[HSE06 hybrid DFT] Ag2PO3F (space group C2/c, no. 15), point defect C_O, 8f site at (0.18, 0.34, 0.32): (+/0) level relative to the valence band maximum = 0.52 eV, donor ionization energy (+/0) = 2.15 eV, acceptor ionization energy (0/-) = 1.72 eV, (0/-) level's depth below the conduction band minimum = 0.96 eV, (-/2-) level relative to the valence band maximum = 2.63 eV, (-/2-) level's depth below the conduction band minimum = 0.04 eV